First-principles data

| Formula | Symmetry | measured | Functional | Result |
|---|---|---|---|---|
| ThRu4Sb12 | Im-3 | - | PBEsol, quasi-harmonic to first order, at constant pressure, with the electrons' part, if any | PBEsol specific heat at constant pressure at room temperature 410 J/(mol K) |
| C15 LaIr2 | - | - | PET-OMAD-S (machine-learned potential) | frequency of the lowest Γ-point optical mode (negative values denote imaginary frequencies) 52.73 cm-1; coefficient of linear expansion at room temperature averaged over the three principal axes 9.010 ppm/K; Gruneisen gamma at room temperature 2.174; Cp (300 K) 74.55 J/(mol K); entropy at 298.15 K 135.84 J/(mol K) |
| LiF | Fm-3m | linear thermal expansion coefficient 33 10⁻⁶/K (300 K), Grüneisen parameter 1.64 (NaCl structure, 298 K, thermal expansion data), heat capacity 41.9 J/(mol K) (rock-salt, 298 K), standard entropy 35.9 J/(mol K) (cubic, 298 K) | PET-OMAD-S (machine-learned potential) | coefficient of linear expansion at room temperature averaged over the three principal axes 32.94 ppm/K; Gruneisen gamma at room temperature 1.857; Cp (300 K) 42.96 J/(mol K); entropy at 298.15 K 36.16 J/(mol K) |
| Tl4Te3 | I-43d | - | a learned potential, quasi-harmonic to first order, at constant pressure, on a structure that the potential relaxed and DFT didn't | constant-pressure heat capacity at room temperature from a machine-learning potential 187.6 J/(mol K) |